Computed values

| Formula | Symmetry | Theory | Remark | Result |
|---|---|---|---|---|
| monoclinic MnPtSeS$_3$ | Pm, #6 | rev-vdW-DF2 | not the ground state; doubtful: it relaxed to a cell whose proportions differ from the given one's by over 8% | conventional cell volume 110.8 Å³; number of formula units Z 1; volume per atom 18.47 Å³ |
| tetragonal Cs$_2$KWBrCl$_5$ | I4mm, #107 | BEEF-vdW | - | cell volume 685.0 Å³; number of atoms in the cell 20 |
| rock-salt AlP | Fm$\bar{3}$m, #225 | HISS | - | conventional cell volume 126.1 Å³; number of formula units Z 4 |
| orthorhombic Sm$_6$Co$_2$Ga | Immm, #71 | r2SCAN | - | unit cell volume (36 atoms) 930.2 Å³ |
| Ta4CoNi | Cmme | r2SCAN | - | unit-cell volume 369.9 Å³; number of formula units Z 4 |
| trigonal Ga$_2$InSbAs$_2$ | P3m1, #156 | vdW-DF-C09 | - | cell volume (Z = 1) 163.6 Å³ |
| tetragonal Mn$_2$Ni | P4/nmm, #129 | optB86b-vdW | - | volume of the conventional unit cell 63.34 Å³; number of formula units Z 2 |
| tetragonal Be$_2$AsI | I$\bar{4}$2d, #122 | r2SCAN | - | cell volume V (16 atoms) 336.0 Å³; volume per atom 21.00 Å³ |
| hexagonal InGaO$_3$ | - | LDA | - | cell volume (10 atoms) 111.9 Å³; volume per atom 11.19 Å³ |
| rhombohedral RbNaLiAsCl$_6$ | R3, #146 | r2SCAN | - | volume of the unit cell (hexagonal axes, Z = 3) 870.2 Å³ |
| monoclinic Fe$_6$Ga$_2$Al | Cm, #8 | r2SCAN | - | conventional cell volume 223.6 Å³; number of atoms in the cell 18; volume per atom 12.42 Å³ |
| tetragonal Na$_3$TaSe$_4$ | I$\bar{4}$2m, #121 | HSE06 | - | conventional cell volume (16 atoms) 520.9 Å³ |